Computed values

Formula  Symmetry  System  Method  Remark  Result
EuPaAs2  R-3m, no. 166  -  r²SCAN+rVV10  -  resistivity times mean free path along worst axis 63.8 ×10⁻¹⁶ Ω m²
Ag2AsTeS4  P1  -  r²SCAN+rVV10  -  bulk modulus 29 GPa
Fr2PuO2Cl4  C2/m, no. 12  -  hybrid DFT (HSE06)  -  theoretical band gap 2.78 eV
BaLu2O4  Fd-3m, no. 227  calculated at 600 K  DFT (r2SCAN)  -  frequency below which heat is carried in 100 nm grains (50%) 52 cm-1; frequency below which heat is carried in 100 nm grains (90%) 141 cm-1
MgNb2Co3Sb3  Cc, no. 9  -  DFT (r2SCAN)  -  elastic constant (C44) 91.9 GPa; elastic constant (C55) 92.3 GPa; elastic constant (C66) 85.5 GPa; elastic constant (C15) -10.9 GPa; elastic constant (C25) 10.6 GPa; elastic constant (C35) -0.8 GPa
Bi6WO12  R-3, no. 148  Bi monovacancy (VBi), growth conditions giving the lowest defect formation energy  r²SCAN+rVV10 with HSE06 band edges  -  formation energy with Fermi level in mid gap 1.42 eV
TbErAg2S4  Cmm2, no. 35  -  DFT (r2SCAN)  -  electron mass (along c) 0.44 m_e; electron mass (along a) 0.47 m_e; electron mass (along b) 1.0 m_e
Sr2Ca5Sn3N2  Cmmm  -  DFT (r2SCAN)  metallic, and in good metals electrons carry most of the heat  bulk over shear modulus 1.27; longitudinal sound speed 4.88 km/s; transverse sound speed 3.02 km/s; mean sound speed 3.33 km/s; Debye temperature 337 K; minimum lattice thermal conductivity 0.70 W/(m K)
As4N6O  Pnnm, no. 58  -  DFT-PBEsol  -  lowest optical phonon at the zone centre (negative if imaginary) -89.28 cm⁻¹; mean electronic relative permittivity 4.641; long-wavelength refractive index (mean over directions) 2.154
Cr3Se2S2  C2/m, no. 12  -  DFT (r2SCAN)  -  log moment slope with log volume 0.32; hydrostatic bulk modulus 73.4 GPa
sulvanite-type copper vanadium selenide  -  substitutional Tb on the Cu site  r²SCAN with HSE06 band edges  -  zero phonon line (hole capture at charge 0) 0.89 eV; relaxation energy (hole capture at charge 0) 0.52 eV; mean phonon energy (hole capture at charge 0) 9 meV; lower bound on the Huang Rhys factor (hole capture at charge 0) 58.2; classical barrier to nonradiative capture (hole capture at charge 0) 0.07 eV
La4CoGa12  Im-3m  -  DFT (r2SCAN)  -  volume 20.4 Å³ per atom